KYS$_{2}$ (space group R-3m) was studied in PET-MAD-S 1.6+D3(BJ) (machine-learned potential), where its unit cell volume (hexagonal axes, Z = 3) equals 305.0 Å³. Ca$_{3}$SnGe$_{2}$Te$_{6}$ (space group P1) was studied in PBEsol, where its unit cell volume (Z = 1) equals 360.7 Å³.